DFT results

Q: What does r2SCAN+rVV10 with HSE06 band edges give for N on S's site in Sr3Te2S [I4/mmm]?
A: The ZPL energy for electron capture by the 0 charge state is 1.51 eV, the reorganization energy for electron capture by the q = 0 defect is 0.69 eV, the avg. phonon energy (e⁻ capture at q = 0) is 17 meV, the lower bound on the HR factor for electron capture at charge 0 is 39.9, the classical barrier height Eb for radiationless electron capture at defect charge 0 is 0.25 eV and the luminescence band maximum for radiative capture of an electron by the defect with charge 0 is 0.83 eV.